Calculated properties

Crystal	Symmetry	Case	Functional	Remark	Substitution energy [eV]
lanthanum oxyorthosilicate (La2SiO5)	P21/c, No. 14	lutetium atom occupying a lanthanum lattice site (Lu_{La}) (8-fold site), 1-in-8 replacement	DFT-r2SCAN	-	0.63
indium disilicate (In2Si2O7)	Fd-3m, No. 227	antimony atom occupying a silicon lattice site (Sb_{Si}), 1-in-8 replacement	DFT-r2SCAN	doubtful	5.94
SrMo6Se8	R-3, No. 148	chlorine atom occupying a selenium lattice site (Cl_{Se}) (3-fold site), 1-in-16 replacement	DFT-PBEsol	-	-0.69
In2Ga3P4Sb	Cm, No. 8	silicon atom occupying a phosphorus lattice site (Si_{P}) (site 4 of 4), 1-in-12 replacement	DFT-r2SCAN	-	1.16